First-principles data

Au4La3Si4 in Immm | r2SCAN | cell volume 475.6 Å³ | number of formula units Z 2 | volume per atom 21.62 Å³
Cd2CN2S in P-4m2 | HSE06 | cell volume 120.8 Å³ | number of formula units Z 1
LaRuCo2 in R3m | r2SCAN | unit-cell volume (hexagonal axes, Z = 3) 231.2 Å³
Nd3Eu2Ge3C in P63/mcm | PBE+U | unit-cell volume 470.7 Å³ | number of formula units Z 2
Mg5CuO6 in C2/m | r2SCAN+U | unit cell volume 224.2 Å³ | number of formula units Z 2 | volume per atom 9.340 Å³
SnIn2Te2S3 in P1 | PBEsol | unit cell volume 271.6 Å³ | number of atoms in the cell 8
K2SbO3F in I4mm | PBEsol+D3 | conventional cell volume (Z = 2) 212.2 Å³
low cristobalite (SiO2) | PBEsol | volume of the conventional unit cell (12 atoms) 176.7 Å³
AlSr3O in Pm-3m | vdW-DF-cx | volume of the unit cell (5 atoms) 134.8 Å³
Pb4SSe2Te in P2/m | GFN1-xTB (tight binding) | volume of the conventional unit cell 210.7 Å³ | number of formula units Z 1 | volume per atom 26.34 Å³
ZnCu2Mg3Si2 in P3m1 | PBEsol | cell volume 128.1 Å³ | number of atoms in the cell 8
ordered Si1.5Ge0.5C in P3m1 | PBEsol | unit-cell volume (12 atoms) 155.8 Å³ | volume per atom 12.98 Å³
Ti4ScN5 in I4/m | r2SCAN | unit cell volume (Z = 2) 196.0 Å³
Ni2ThB2C in I4/mmm | r2SCAN | unit cell volume 137.3 Å³ | number of formula units Z 2
Nb2V4N3 in C2 | r2SCAN | cell volume (18 atoms) 205.7 Å³
NbTiB4 in P6/mmm | WC | cell volume V (6 atoms) 52.89 Å³
RhAl in C2/m | PBE | unit cell volume 111.8 Å³ | number of formula units Z 4 | volume per atom 13.97 Å³
Pd2NiSi2 in P3m1 | PET-OMat-S (machine-learned potential) | volume of the unit cell (Z = 2) 155.7 Å³
Zr3Ir4Ge4 in Immm | PET-OMat-S (machine-learned potential) | volume of the unit cell (Z = 2) 373.7 Å³
BeHPO4·H2O in P1 | r2SCAN+rVV10 | volume of the unit cell (Z = 1) 90.60 Å³
ReOCl3 in C2/m | r2SCAN+rVV10 | conventional cell volume (20 atoms) 415.0 Å³
spinel Cr2FeS4 | MACE-MPA-0 (machine-learned potential) | volume of the unit cell (Z = 8) 976.2 Å³
HfInRbF6 in P-31c | r2SCAN | volume of the conventional unit cell (Z = 2) 328.1 Å³
Bi2TeO6 in P212121 | HSEsol | unit cell volume 533.2 Å³ | number of formula units Z 4